First-principles data

- Sc₃Y₂ in I4/mmm: r²SCAN mean Bader charge on yttrium atoms 0.30 e
- Ga₂I₆Pb in R3: r2SCAN+rVV10 mean Bader charge on lead atoms 1.01 e, mean Bader charge on gallium atoms 0.74 e, mean Bader charge on iodine atoms -0.42 e
- BaTb₂Te₄ in Pnma: r2SCAN+rVV10 mean Bader charge on barium atoms 1.42 e, mean Bader charge on terbium atoms 1.78 e, mean Bader charge on tellurium atoms -1.25 e
- B₄Ho₂NiO₁₀ in P2₁/c: r2SCAN+U mean Bader charge on holmium atoms 2.25 e, mean Bader charge on nickel atoms 1.31 e, mean Bader charge on boron atoms 2.43 e, mean Bader charge on oxygen atoms -1.55 e
- Ir₂Zn in C2/m: r²SCAN mean Bader charge on iridium atoms -0.29 e, mean Bader charge on zinc atoms 0.59 e
- Cl₄NaPu in P4/mmm: r2SCAN+U mean Bader charge on sodium atoms 0.90 e, mean Bader charge on plutonium atoms 2.10 e, mean Bader charge on chlorine atoms -0.75 e
- Cl₅HNa₆ in C2/m: r²SCAN mean Bader charge on sodium atoms 0.88 e, mean Bader charge on hydrogen atoms -0.82 e, mean Bader charge on chlorine atoms -0.89 e
- IrLaTi in P4/nmm: r²SCAN mean Bader charge on lanthanum atoms 1.18 e, mean Bader charge on titanium atoms 1.33 e, mean Bader charge on iridium atoms -2.51 e
- Ga₂Hf₃Sb in Pbcm: r²SCAN mean Bader charge on hafnium atoms 1.24 e, mean Bader charge on gallium atoms -1.08 e, mean Bader charge on antimony atoms -1.56 e
- C₁₅H₁₆N₂O₃ in P1̄: r2SCAN+rVV10 mean Bader charge on carbon atoms 0.34 e, mean Bader charge on hydrogen atoms 0.07 e, mean Bader charge on oxygen atoms -1.23 e, mean Bader charge on nitrogen atoms -1.32 e
- AuPd₆Pu in P4/mmm: r²SCAN mean Bader charge on plutonium atoms 1.47 e, mean Bader charge on palladium atoms -0.21 e, mean Bader charge on gold atoms -0.22 e
- Pt₄Rh₃Zn₂ in C2/m: r²SCAN mean Bader charge on rhodium atoms 0.04 e, mean Bader charge on platinum atoms -0.37 e, mean Bader charge on zinc atoms 0.68 e
- O₈P₂RbTa in C2/m: r²SCAN mean Bader charge on rubidium atoms 0.92 e, mean Bader charge on tantalum atoms 3.16 e, mean Bader charge on phosphorus atoms 3.89 e, mean Bader charge on oxygen atoms -1.48 e
- As₃GeNa in P2₁/m: r2SCAN+rVV10 mean Bader charge on sodium atoms 0.83 e, mean Bader charge on germanium atoms 0.16 e, mean Bader charge on arsenic atoms -0.33 e
- PdPtRhSn in Pmmm: r²SCAN mean Bader charge on rhodium atoms -0.22 e, mean Bader charge on palladium atoms -0.19 e, mean Bader charge on platinum atoms -0.61 e, mean Bader charge on tin atoms 1.01 e
- La2Pd3Ge3 in Pmmn: r²SCAN mean Bader charge on lanthanum atoms 1.60 e, mean Bader charge on palladium atoms -0.71 e, mean Bader charge on germanium atoms -0.36 e